{"formula": "Tl₂Ba₂O₅", "sg": "Pnma", "xc": "r2SCAN shifted to the HSE06 gap", "refractive index na at 589 nm": 2.31, "n (E ∥ b, λ = 589 nm)": 2.43, "n (E ∥ c, λ = 589 nm)": 2.32}